When zincblende SiGe is calculated with DFT (PBEsol), the mean coefficient of linear thermal expansion at T = 300 K is 4.349 ppm/°C, the thermodynamic Grüneisen parameter γth at 300 K is 0.628, the Cp (300 K) is 43.22 J/(mol K) and the standard entropy at 298.15 K is 51.14 J/(mol K).

When Cu4I3Cl (space group P-43m) is calculated with PET-OMAD-S (machine-learned potential), the mean coefficient of linear thermal expansion at T = 300 K is 17.72 ppm/°C, the thermodynamic Grüneisen parameter γth at 300 K is 1.626, the Cp (300 K) is 198.40 J/(mol K) and the standard entropy at 298.15 K is 347.44 J/(mol K).

When B2 ScIr (space group Pm3̄m) is calculated with DFT (PBEsol), the mean coefficient of linear thermal expansion at T = 300 K is 7.357 ppm/°C, the thermodynamic Grüneisen parameter γth at 300 K is 1.717, the Cp (300 K) is 46.90 J/(mol K) and the standard entropy at 298.15 K is 63.84 J/(mol K).

We ran PET-OMAD-S (machine-learned potential) on ScNi₂Si₂ (space group Fmmm) and found that its mean coefficient of linear thermal expansion at T = 300 K is 10.51 ppm/°C, its thermodynamic Grüneisen parameter γth at 300 K is 1.718, its Cp (300 K) is 110.80 J/(mol K) and its standard entropy at 298.15 K is 122.95 J/(mol K).

When LiZnP (space group F4̄3m) is calculated with PET-OMAD-S (machine-learned potential), the mean coefficient of linear thermal expansion at T = 300 K is 16.63 ppm/°C, the thermodynamic Grüneisen parameter γth at 300 K is 1.440, the Cp (300 K) is 66.42 J/(mol K) and the standard entropy at 298.15 K is 73.74 J/(mol K).

We ran PET-OMAD-S (machine-learned potential) on In₃GaSb₄ (space group P4̄3m) and found that its mean coefficient of linear thermal expansion at T = 300 K is 6.459 ppm/°C, its thermodynamic Grüneisen parameter γth at 300 K is 0.684, its Cp (300 K) is 193.60 J/(mol K) and its standard entropy at 298.15 K is 344.80 J/(mol K).

We ran DFT (PBEsol) on TiMo (space group Pm3̄m) and found that its mean coefficient of linear thermal expansion at T = 300 K is 8.895 ppm/°C, its thermodynamic Grüneisen parameter γth at 300 K is 1.852, its Cp (300 K) is 49.90 J/(mol K) and its standard entropy at 298.15 K is 68.54 J/(mol K).

When YMg (space group R3̄m) is calculated with PET-OMAD-S (machine-learned potential), the mean coefficient of linear thermal expansion at T = 300 K is 15.69 ppm/°C, the thermodynamic Grüneisen parameter γth at 300 K is 1.288, the Cp (300 K) is 48.46 J/(mol K) and the standard entropy at 298.15 K is 74.14 J/(mol K).

We ran PET-OMAD-S (machine-learned potential) on Y2MgB6 (space group R-3m) and found that its mean coefficient of linear thermal expansion at T = 300 K is 7.507 ppm/°C, its thermodynamic Grüneisen parameter γth at 300 K is 1.293, its Cp (300 K) is 158.85 J/(mol K) and its standard entropy at 298.15 K is 128.52 J/(mol K).

When Hf₂CN (space group P4/mmm) is calculated with DFT (PBEsol), the mean coefficient of linear thermal expansion at T = 300 K is 5.634 ppm/°C, the thermodynamic Grüneisen parameter γth at 300 K is 1.715, the Cp (300 K) is 77.48 J/(mol K) and the standard entropy at 298.15 K is 81.20 J/(mol K).

When ZrNb₃C₄ (space group Pm3̄m) is calculated with PET-OMAD-S (machine-learned potential), the mean coefficient of linear thermal expansion at T = 300 K is 6.545 ppm/°C, the thermodynamic Grüneisen parameter γth at 300 K is 1.878, the Cp (300 K) is 151.20 J/(mol K) and the standard entropy at 298.15 K is 145.44 J/(mol K).

When Cu₄I₃Br (space group P4̄3m) is calculated with DFT (PBEsol), the mean coefficient of linear thermal expansion at T = 300 K is 14.16 ppm/°C, the thermodynamic Grüneisen parameter γth at 300 K is 1.318, the Cp (300 K) is 197.36 J/(mol K), the standard entropy at 298.15 K is 355.36 J/(mol K) and the double refraction (ne − no) is 0.000.